r²SCAN gives Ho3N2 (P-3m1) a heat of formation of -1.6 eV per atom. r2SCAN with HSE06 band edges gives aluminum replacing tin (Al_Sn) in BiSnSbO6 (P-31c) (remark: further charges may be stable) a zero-phonon line for electron capture in charge state 0 of 3.23 eV, a relaxation energy E_rel (electron capture, initial charge 0) of 1.21 eV, a ⟨ħω⟩ (e⁻ capture, initial q = 0) of 53 meV, a lower bound to the Huang-Rhys S factor for electron capture at a centre in charge state 0 of 22.8, a classical NMP barrier (e⁻ capture, initial charge state 0) of 0.83 eV and a vertical emission energy for radiative electron capture by the 0 state of 2.01 eV. r²SCAN predicts that ZrSnO4 (Cmmm) has an rms displacement u_rms of O along [100] at T = 298 K of 0.079 Å, a root-mean-square displacement of oxygen atoms along b at 298 K of 0.079 Å and an rms thermal displacement of O atoms parallel to c at 298 K of 0.066 Å. PBEsol predicts that HgGaSbTe (R3m) has a polycrystalline shear modulus in the Voigt-Reuss-Hill approximation of 21.07 GPa, a modulus of elasticity (Hill average) of 54.83 GPa, an elastic modulus C11 of 74.39 GPa, an elastic modulus C12 of 29.43 GPa, an elastic modulus C13 of 29.08 GPa and an elastic modulus C33 of 91.34 GPa.